Computed values

* SrHgSn (space group P6_3mc, No. 186): DFT-PBEsol (remark: metallic, and in good metals electrons carry most of the heat) electronic thermal conductivity κ_e at 300 K estimated using the Wiedemann-Franz law 11.00 W m-1 K-1, average sound velocity v_m 2.06 km s⁻¹, max. P-wave velocity V_P over all directions 3.38 km s⁻¹, min. single-crystal sound speed (all directions) 1.62 km s⁻¹, characteristic acoustic impedance of the polycrystalline material 25.7 MRayl, κ_min (Cahill, 300 K) 0.41 W m-1 K-1
* KAgCoTe2 (space group Cccm, No. 66), double counting: following, kelvin: 600: PBEsol+DMFT at 600 K, paramagnetic theoretical energy gap of the paramagnetic state from dynamical mean-field theory 1.6 eV, maximum persistent local magnetic moment along one axis in the paramagnetic state (DMFT) 2.8 Bohr magnetons, largest equal-time local moment along one axis in DMFT 2.84 Bohr magnetons